Computed values

Calculations on Ni2MnS6 (C2/m) with r2SCAN+rVV10 yield a shear modulus G of 23.3 GPa, a Young's modulus E of 59.1 GPa, a transverse contraction ratio of 0.27, a D_calc of 3.82 g/cc, a hydrostatic bulk modulus of 29.0 GPa and a universal anisotropy index A^U of 8.3.

With r2SCAN meta-GGA, we obtain for rhombohedral Li6Mn2ON2S (R3m) a shear modulus G of 48 GPa and a Young's modulus E of 118 GPa.